Within r2SCAN, RbKCrO4 (P21/m) is found to have a unit-cell volume of 245.1 Å³ and a number of atoms in the cell of 14.

Within r2SCAN+D3(BJ), SiGe3C4 (P-43m) is found to have a conventional cell volume (8 atoms) of 91.64 Å³.

Within SCAN+rVV10, HgMnBr6 (C2/m) is found to have a volume of the unit cell of 449.0 Å³, a number of atoms in the cell of 16 and a volume per atom of 28.06 Å³.

CaCuZnSi2 (I-4m2) was studied in r2SCAN, where its unit cell volume (Z = 2) equals 168.0 Å³.

Within PET-OMAD-S (machine-learned potential), Sc3In2AlN6 (P2/m) is found to have a cell volume V (12 atoms) of 134.1 Å³.

MgRuSb (P4/nmm) was studied in r2SCAN, where its conventional cell volume (6 atoms) equals 117.3 Å³.

Within HSE06, CuBO2 (I-42d) is found to have a unit-cell volume (16 atoms) of 128.5 Å³.

Within RPBE, Ni3Pb2S2 (R-3m) is found to have a conventional cell volume (hexagonal axes, Z = 3) of 407.0 Å³.

Within r2SCAN, Pb2ReTcO6 (Imma) is found to have a cell volume of 563.6 Å³, a number of atoms in the cell of 40 and a volume per atom of 14.09 Å³.

WCoPt (Imm2) was studied in PBEsol, where its unit-cell volume equals 80.90 Å³ and its number of formula units Z equals 2.

Within r2SCAN, TiWN3 (P4/nmm) is found to have a unit cell volume (Z = 2) of 147.1 Å³.

In2GaAl3P6 (P31m) was studied in r2SCAN, where its unit-cell volume equals 265.2 Å³ and its number of atoms in the cell equals 12.